Calculated properties

DFT (r2SCAN) gives Pd9AgBi2 in P4/mmm a Pd 4d orbital occupancy per atom of 9.4, a centroid of the occupied Pd 4d PDOS (EF = 0) of -2.43 eV, an Ag 4d orbital occupancy per atom of 9.8, a centroid of the occupied Ag 4d PDOS (EF = 0) of -4.10 eV, a Bi 6s orbital occupancy per atom of 1.7 and a centroid of the occupied Bi 6s PDOS (EF = 0) of -11.16 eV.
r2SCAN+rVV10 gives the dilute limit of Al doping in 2H-NbSe2 (remark: it replaces Nb) a heat of solution ΔH_sol at the solubility limit of 1.77 eV and a volume change of 0.0 Å³ per solute atom.
DFT-PBEsol gives KPbBr3 in Pnma a directionally averaged hole effective mass (harmonic mean) of 1.846 m0.
DFT (r2SCAN) gives ZrNb2Ga2 in P4/mbm an avg. Im ε_inter for λ from 800 to 2500 nm of 25.
hybrid DFT (HSE06) gives Pd3S in Cmcm a density of states within about 0.2 eV of the Fermi energy of 0.195 states/eV per atom.
r2SCAN+rVV10 gives InP (100)/Al4CO4 (010) a work of separation (WoS) of 1.27 J/m2, a shortest interatomic distance across the interface of 2.17 Å and an interface dipole of 0.775 eV.
rev-vdW-DF2 predicts that ordered Sn0.5Ge0.5Bi2Te4 in Cm (under uniaxial strain of +3% in the [010] direction, other dimensions fixed) has an energy relative to the unstrained structure of 5.958 meV atom⁻¹ and a σ_uniaxial (tensile > 0) of 1.900 GPa.
hybrid DFT (HSE06) predicts that Sc2ZrS4 in Cmmm has a Debye characteristic temperature from elastic data of 467.8 K.